cubic Au₇Ge (Fm3̄m) by HSE06 -> conventional cell volume 565.7 Å³, number of formula units Z 4
orthorhombic Ca₂Au₃Sb (Pmm2) by r2SCAN -> unit cell volume 139.6 Å³, number of atoms in the cell 6